r²SCAN gives Li₂Cr₂O₇·2H₂O (space group C2/c) an elastic constant (C46) of -4.2 GPa.
r²SCAN predicts that Ca₃InGa₂ (space group P4/mmm) has an elastic constant (C11) of 58.4 GPa, an elastic constant (C12) of 31.3 GPa, an elastic constant (C13) of 32.4 GPa, an elastic constant (C33) of 57.5 GPa, an elastic constant (C44) of 43.6 GPa and an elastic constant (C66) of 43.7 GPa.
r²SCAN predicts that Ta₃Nb₇ (space group C2/m) has an elastic constant (C46) of -13.5 GPa.
r²SCAN predicts that TaNiRuPt (space group Pmmm) has an elastic constant (C11) of 416 GPa, an elastic constant (C12) of 233 GPa, an elastic constant (C13) of 200 GPa, an elastic constant (C22) of 395 GPa, an elastic constant (C23) of 184 GPa and an elastic constant (C33) of 418 GPa.
r²SCAN predicts that Ca2SnO2Se2 (space group C2/m) (remark: elastically unstable) has an elastic constant (C44) of 3.2 GPa, an elastic constant (C55) of 39.2 GPa, an elastic constant (C66) of 18.1 GPa, an elastic constant (C15) of -12.2 GPa, an elastic constant (C25) of 0.5 GPa and an elastic constant (C35) of -4.1 GPa.
r²SCAN predicts that EuAuP (space group P6₃/mmc) has an elastic constant (C11) of 163 GPa, an elastic constant (C12) of 63.8 GPa, an elastic constant (C13) of 43.5 GPa, an elastic constant (C33) of 97.2 GPa and an elastic constant (C44) of 36.7 GPa.
r²SCAN gives Y₆Cu₁₁O₂₄ (space group P-1) an elastic constant (C24) of 12.0 GPa, an elastic constant (C25) of -1.5 GPa, an elastic constant (C26) of -3.8 GPa, an elastic constant (C34) of -18.2 GPa, an elastic constant (C35) of 35.0 GPa and an elastic constant (C36) of 5.6 GPa.
r²SCAN gives Sr₃Pt₂In₃ (space group C2/m) an elastic constant (C11) of 61.2 GPa, an elastic constant (C12) of 49.6 GPa, an elastic constant (C13) of 15.9 GPa, an elastic constant (C22) of 79.9 GPa, an elastic constant (C23) of 24.5 GPa and an elastic constant (C33) of 76.4 GPa.
r2SCAN+rVV10 gives CuScTe₂ (space group P2/m) an elastic constant (C11) of 85.9 GPa, an elastic constant (C12) of 32.5 GPa, an elastic constant (C13) of 30.4 GPa, an elastic constant (C22) of 100 GPa, an elastic constant (C23) of 36.3 GPa and an elastic constant (C33) of 93.5 GPa.
r²SCAN gives Sc₆Pd₅Au (space group Cmmm) an elastic constant (C44) of 42.9 GPa, an elastic constant (C55) of 43.2 GPa and an elastic constant (C66) of 32.8 GPa.
r²SCAN gives BaSrCu₄Si₂ (space group P-6m2) an elastic constant (C11) of 164 GPa, an elastic constant (C12) of 54.9 GPa, an elastic constant (C13) of 21.1 GPa, an elastic constant (C33) of 108 GPa and an elastic constant (C44) of 12.0 GPa.
r2SCAN+rVV10 predicts that C₂₀H₂₄N₂ (space group P-1) has an elastic constant (C24) of -3.6 GPa, an elastic constant (C25) of 0.4 GPa, an elastic constant (C26) of -1.2 GPa, an elastic constant (C34) of 1.9 GPa, an elastic constant (C35) of 5.4 GPa and an elastic constant (C36) of -2.1 GPa.
r²SCAN gives Ti₄MoRh₃ (space group I4/mmm) an elastic constant (C11) of 311 GPa, an elastic constant (C12) of 164 GPa, an elastic constant (C13) of 133 GPa, an elastic constant (C33) of 356 GPa, an elastic constant (C44) of 70.6 GPa and an elastic constant (C66) of 75.4 GPa.
r²SCAN gives Y₃IrSn₃ (space group C2/m) an elastic constant (C11) of 157 GPa, an elastic constant (C12) of 52.4 GPa, an elastic constant (C13) of 44.8 GPa, an elastic constant (C22) of 134 GPa, an elastic constant (C23) of 73.0 GPa and an elastic constant (C33) of 133 GPa.
r²SCAN gives Ca₆MnN₅ (space group P6₃/mcm) an elastic constant (C11) of 152 GPa, an elastic constant (C12) of 61.4 GPa, an elastic constant (C13) of 40.2 GPa, an elastic constant (C33) of 166 GPa and an elastic constant (C44) of 31.4 GPa.
r2SCAN+rVV10 predicts that ZnIn2Te3S (space group P1) has an elastic constant (C11) of 47.9 GPa, an elastic constant (C12) of 28.5 GPa, an elastic constant (C13) of 25.8 GPa, an elastic constant (C22) of 49.3 GPa, an elastic constant (C23) of 25.8 GPa and an elastic constant (C33) of 47.3 GPa.